- Zr₁₀PdPt (C2/m): PET-OMAD-S (machine-learned potential) unit cell volume (Z = 2) 493.7 Å³
- Ag₄Cu₅O₁₀ (P1̄): r2SCAN conventional cell volume 233.1 Å³, number of atoms in the cell 19, volume per atom 12.27 Å³
- Al₃GaN₂As₂ (Cmm2): PET-OMat-S (machine-learned potential) conventional cell volume 261.0 Å³, number of formula units Z 2, volume per atom 16.31 Å³
- Ta₄ZnGa (P4/mcc): r2SCAN volume of the unit cell 199.3 Å³, number of atoms in the cell 12
- Hf₆AuAs₂ (P6̄2m): r2SCAN unit cell volume (9 atoms) 177.2 Å³
- Ag₃Bi₂SbS₆ (P3̄m1): PBE unit-cell volume (12 atoms) 266.0 Å³
- KRbZnSe2 (Ima2): MACE-MPA-0+D3(BJ) (machine-learned potential) cell volume V (Z = 4) 599.8 Å³
- HgZn₂SeTe₂ (Imm2): r2SCAN unit cell volume (Z = 2) 344.9 Å³
- Ba₃MnThS₆ (R3̄c): r2SCAN+rVV10 unit cell volume (hexagonal axes, 66 atoms) 1751 Å³, volume per atom 26.53 Å³
- AlIr₂O₆ (P321): r2SCAN cell volume V (Z = 3) 266.5 Å³
- Y₄CdS₂ (Cmcm): r2SCAN+rVV10 unit cell volume (Z = 4) 693.8 Å³
- TbNiB₄ (I4/mmm): r2SCAN volume of the conventional unit cell (48 atoms) 481.4 Å³
- Sr₄Ir₄Ga₂SiGe (I4mm): r2SCAN cell volume 557.8 Å³, number of formula units Z 2
- SnZrS₃ (Pnma): r2SCAN cell volume V (20 atoms) 499.6 Å³
- CNb₂ (P3̄m1): PBEsol cell volume 41.38 Å³, number of atoms in the cell 3, volume per atom 13.79 Å³
- SnSi₂ (I4̄m2): GFN1-xTB (tight binding) unit cell volume 301.7 Å³, number of atoms in the cell 12
- SnGe (P-6m2): WC unit cell volume 116.8 Å³, number of atoms in the cell 4, volume per atom 29.20 Å³
- Ba₂YGaTe₅ (Cmc2₁): r2SCAN unit cell volume (36 atoms) 1308 Å³
- NaCeAuSe₃ (P2₁/m): r2SCAN+rVV10 cell volume (12 atoms) 306.4 Å³, volume per atom 25.53 Å³
- CaLaCuS₃ (Pnma): r2SCAN unit cell volume (24 atoms) 509.8 Å³
- YMn₂O₄ (P1̄): r2SCAN unit cell volume 157.4 Å³, number of formula units Z 2, volume per atom 11.24 Å³
- GeBi₂S₂Te₂ (Cm): PBEsol volume of the conventional unit cell 826.7 Å³, number of atoms in the cell 28
- Mg₂AuSn (P4/mmm): r2SCAN unit cell volume 82.06 Å³, number of atoms in the cell 4, volume per atom 20.52 Å³
- AlB2-type zirconium diboride (P6/mmm): revPBE conventional cell volume (3 atoms) 31.20 Å³
- Ta₅Pd (Cmmm): EAM (force field) unit cell volume (12 atoms) 215.0 Å³, volume per atom 17.92 Å³
- B₇NAs₆ (I4̄m2): GFN1-xTB (tight binding) cell volume V 337.2 Å³, number of atoms in the cell 28, volume per atom 12.04 Å³
- magnesium orthosilicate (P3̄m1): PET-OMat-S+D3(BJ) (machine-learned potential) volume of the unit cell (Z = 2) 146.6 Å³
- cubic perovskite yttrium orthoaluminate (Pm3̄m): PBEsol conventional cell volume (Z = 1) 49.53 Å³
- Cu₃Zn (P6₃/mmc): SevenNet-l3i5 (machine-learned potential) volume of the conventional unit cell 98.32 Å³, number of atoms in the cell 8
- CrRuRh₂InAs₁₂ (P1̄): r2SCAN unit cell volume 317.2 Å³, number of formula units Z 1, volume per atom 18.66 Å³
- SrPdGa₄ (Cmcm): SOGGA11 unit-cell volume (Z = 4) 503.2 Å³
- NiCu (P-6m2): SevenNet-l3i5 (machine-learned potential) volume of the unit cell 112.6 Å³, number of atoms in the cell 10